* orthorhombic YMnFeO₅ (#55): r2SCAN+U unit cell volume 354.2 Å³, number of atoms in the cell 32, volume per atom 11.07 Å³
* trigonal Co₃AuSn₂ (#164): MACE-MPA-0 (machine-learned potential) unit cell volume 88.56 Å³, number of formula units Z 1